Computed values

r2SCAN meta-GGA gives TbP [No. 225] a formation energy of -1.87 eV/atom.
r2SCAN meta-GGA gives La3Pt4 [R-3] a mean Bader charge (La) of 1.59 e and a mean Bader charge (Pt) of -1.19 e.
HSE06 + SOC predicts that p-type conduction in ZnAlON [No. 26] has a Seebeck coefficient at 300 K (doping 1e+18 per cm³) of 619 μV/K, a Seebeck coefficient at 300 K (doping 1e+19 per cm³) of 421 μV/K, a Seebeck coefficient at 300 K (doping 1e+20 per cm³) of 226 μV/K and a Seebeck coefficient at 300 K (doping 1e+21 per cm³) of 61 μV/K.
DD-RSH-CAM predicts that a vacancy on the I sublattice in Ag2HgI4 [No. 111] has a transition level above valence band (+1/-1) of 1.70 eV and a transition level below conduction band (+1/-1) of 1.15 eV.
a dielectric-dependent hybrid + SOC predicts that the YAl0.25In0.75O3/BaTi0.25Ge0.75O3 interface, (001) orientation, at the in-plane lattice constant of PrScO3 (remark: this method failed a lab check: barrier for electrons) has an electron barrier from the first layer into the second of -2.073 eV.
r2SCAN meta-GGA predicts that Y2TiIr4Ge3 [P-4m2] has an electrons per atom (filled shells, Y 4d) of 2.0, a band centre from the Fermi level (filled shells, Y 4d) of -2.82 eV, an electrons per atom (filled shells, Ti 3d) of 2.8, a band centre from the Fermi level (filled shells, Ti 3d) of -2.40 eV, an electrons per atom (filled shells, Ir 5d) of 8.1 and a band centre from the Fermi level (filled shells, Ir 5d) of -3.16 eV.
r2SCAN+rVV10 gives C3H8NO6PZn [P21/c] an electrons per atom (filled shells, N 2p) of 3.9, a band centre from the valence band top (filled shells, N 2p) of -6.78 eV, an electrons per atom (filled shells, H 1s) of 0.6, a band centre from the valence band top (filled shells, H 1s) of -5.36 eV, an electrons per atom (filled shells, Zn 3d) of 9.9 and a band centre from the valence band top (filled shells, Zn 3d) of -3.84 eV.
r2SCAN meta-GGA predicts that Ca2HfPt4Ge3 [No. 115] has a states at Fermi level with spin-orbit coupling of 0.54 per eV per atom.
r2SCAN+rVV10 gives Ba6Bi3P [No. 14] a field gradient Vzz (P) of 1.60 ×10²¹ V/m² and a field gradient's asymmetry (P) of 0.48.
r2SCAN+rVV10 predicts that Tl2LaCeSe4 [No. 10] has a mean Bader basin volume (Tl) of 32.0 Å³, a mean Bader basin volume (La) of 22.2 Å³, a mean Bader basin volume (Ce) of 21.6 Å³ and a mean Bader basin volume (Se) of 35.7 Å³.
r2SCAN+rVV10 gives the C-terminated tungsten carbide-structured WC (0001)–CuAu (101) interface a work of separation of 3.39 J/m², a work of adhesion (at most twice the metal's surface energy) of 2.81 J/m², a contact angle of 0 degrees and a spacing of 1.58 Å.
r2SCAN meta-GGA gives NbFe4Pd [F-43m] a reflectance (450 nm) of 54 %, a reflectance (550 nm) of 62 %, a reflectance (633 nm) of 59 % and a reflectance (650 nm) of 59 %.
HSEsol predicts that N-site C (next to 1 Al) in Ga2AlNAs2 [No. 156] (dopant: C, 25%) has a density of states within about 0.4 eV of the Fermi level of 0.120 states/eV per atom.
HSE06 hybrid DFT gives a vacancy on the Se sublattice in Rb2CuTaSe4 [No. 70] (remark: further charges may be stable) a transition level above valence band (+1/0) of 1.09 eV and a transition level below conduction band (+1/0) of 1.82 eV.
r2SCAN meta-GGA predicts that Rh5BeGa4 [No. 123] has a colour CIELAB (L*) of 74, a colour CIELAB (a*) of 0.00, a colour CIELAB (b*) of -1 and a colour CIELAB (C*) of 1.
r2SCAN meta-GGA predicts that LaAgNb2O7 [No. 123] has a magnetic moment of 0.00 μB/atom.
rev-vdW-DF2 gives Ti3Nb3W2O16 [No. 2] a volume of 11.3 Å³/atom.
r2SCAN+rVV10 gives Rb3Y2PaS6 [No. 12] a states at Fermi level with spin-orbit coupling of 0.54 per eV per atom.
r2SCAN meta-GGA predicts that Sc3Ni8Ir [R3m] has a mean Bader charge (Sc) of 1.56 e, a mean Bader charge (Ni) of -0.46 e and a mean Bader charge (Ir) of -0.99 e.
r2SCAN+rVV10 predicts that K2ScUSe4 [No. 10] has a volume of 28.0 Å³/atom.
r2SCAN+rVV10 predicts that the La3Ge3Cl2 (100) surface [No. 12] (top layer Cl, then Cl and La) has an outer atoms move out from slab middle (Cl) of -0.20 Å.
HSE06 hybrid DFT predicts that Ba2TeSe2 [No. 139] has a calculated band gap of 1.97 eV.
r2SCAN + SOC predicts that Mg2NbPd3Sb3 [No. 9] has a valence split off energy of 0.12 eV, a valence spin splitting of 0.00 meV, a valence spin splitting coefficient α of 0.08 eV Å, a conduction spin splitting of 0.00 meV and a conduction spin splitting coefficient α of 0.11 eV Å.
r2SCAN meta-GGA predicts that Cu3Zn2Ga [No. 51] has a volume of 12.7 Å³/atom.
HSE06 hybrid DFT gives InAl4SbAs4 [No. 160] ((11-20) biaxial strain, ε_∥ = +1%, ε_⊥ = 0) a lowest optical phonon at the zone centre (negative if imaginary) of 40.84 cm⁻¹.
r2SCAN meta-GGA gives Li3Al(BO3)2 [No. 2] a bulk over shear modulus of 1.71, a longitudinal sound speed of 7.38 km/s, a transverse sound speed of 4.23 km/s, a mean sound speed of 4.70 km/s, a Debye temperature of 661 K and a minimum lattice thermal conductivity of 2.0 W/(m K).
r2SCAN meta-GGA gives a neutral Zr vacancy in Sr4Hf3ZrO12 [P-1] (Zr-rich) a change of net moment of 0.0 μB.
GGA-PBEsol gives Pb3Hf2SnO9 [No. 156] a bulk modulus of 139 GPa.
MACE-MPA-0 (machine-learned potential) gives W3In [No. 223] (remark: without LO-TO splitting) a highest zone-center phonon of 190 cm-1.
r2SCAN+rVV10 with dielectric-dependent hybrid r2SCAN band edges predicts that the CdSnP2 (100)/BeTe (100) heterojunction, lattice match 2 (remark: not checked against measurements) has a valence offset (film less substrate) of -0.37 eV and a conduction offset (film less substrate) of -1.81 eV.
r2SCAN+rVV10 gives KLiHg2I6 [No. 148] a nearest neighbours (Hg–I) of 2.73 Å, a nearest neighbours (Li–I) of 2.95 Å and a nearest neighbours (K–I) of 3.40 Å.
DFT-LDA gives Ba3HfZrTiO9 [P3m1] a calculated band gap of 2.53 eV.